Calculated properties

Compound  Symmetry  Functional  Conventional cell volume (Z = 1) [Å³]  Volume per atom [Å³]
MgSi4Sr  P6/mmm, hexagonal  PET-MAD-S 1.6 (machine-learned potential)  117.3  19.55